Calculated properties

At the r2SCAN meta-GGA level, Pt5CaSi2 [Immm] shows an Im ε_inter at ħω = 3 eV of 12 and an Im ε_inter at ħω = 5 eV of 6.2.
At the r2SCAN meta-GGA level, Al2Pd7Si2 [Imm2] shows an Im ε_inter at ħω = 0.5 eV of 59, an Im ε_inter at ħω = 0.75 eV of 51, an Im ε_inter at ħω = 1 eV of 39, an Im ε_inter at ħω = 1.25 eV of 27, an Im ε_inter at ħω = 1.5 eV of 21 and an Im ε_inter at ħω = 2 eV of 20.
According to r2SCAN meta-GGA, InPt2Ba2 [Immm] has an Im ε_inter at ħω = 0.5 eV of 54, an Im ε_inter at ħω = 0.75 eV of 30, an Im ε_inter at ħω = 1 eV of 20, an Im ε_inter at ħω = 1.25 eV of 17, an Im ε_inter at ħω = 1.5 eV of 17 and an Im ε_inter at ħω = 2 eV of 13.
According to r2SCAN meta-GGA, ZnCo3Zr2 [R-3m] has an Im ε_inter at ħω = 3 eV of 18 and an Im ε_inter at ħω = 5 eV of 7.7.
According to r2SCAN meta-GGA, WY2C2 [P42/mnm] has an Im ε_inter at ħω = 0.5 eV of 35, an Im ε_inter at ħω = 0.75 eV of 23, an Im ε_inter at ħω = 1 eV of 30, an Im ε_inter at ħω = 1.25 eV of 20, an Im ε_inter at ħω = 1.5 eV of 17 and an Im ε_inter at ħω = 2 eV of 14.
According to r2SCAN meta-GGA, Heusler Fe2CrGa [Fm-3m] has an Im ε_inter at ħω = 0.5 eV of 69, an Im ε_inter at ħω = 0.75 eV of 55, an Im ε_inter at ħω = 1 eV of 33, an Im ε_inter at ħω = 1.25 eV of 32, an Im ε_inter at ħω = 1.5 eV of 31 and an Im ε_inter at ħω = 2 eV of 26.
According to r2SCAN meta-GGA, CoNbZr [Fmmm] has an Im ε_inter at ħω = 3 eV of 21 and an Im ε_inter at ħω = 5 eV of 11.
At the r2SCAN meta-GGA level, Ga2Zn2Ca [I4/mmm] shows an Im ε_inter at ħω = 0.5 eV of 21, an Im ε_inter at ħω = 0.75 eV of 23, an Im ε_inter at ħω = 1 eV of 16, an Im ε_inter at ħω = 1.25 eV of 14, an Im ε_inter at ħω = 1.5 eV of 20 and an Im ε_inter at ħω = 2 eV of 15.
According to r2SCAN meta-GGA, In5Cu2Y [Immm] has an Im ε_inter at ħω = 3 eV of 16 and an Im ε_inter at ħω = 5 eV of 4.7.
According to r2SCAN meta-GGA, Zr2SiAsS2 [P-4m2] has an Im ε_inter at ħω = 0.5 eV of 16, an Im ε_inter at ħω = 0.75 eV of 10, an Im ε_inter at ħω = 1 eV of 11, an Im ε_inter at ħω = 1.25 eV of 15, an Im ε_inter at ħω = 1.5 eV of 14 and an Im ε_inter at ħω = 2 eV of 12.
According to r2SCAN meta-GGA, Sn2ZnCuBa2 [P-6m2] has an Im ε_inter at ħω = 3 eV of 10 and an Im ε_inter at ħω = 5 eV of 7.0.
According to r2SCAN meta-GGA, InTiCu2 [P63/mmc] has an Im ε_inter at ħω = 3 eV of 14 and an Im ε_inter at ħω = 5 eV of 11.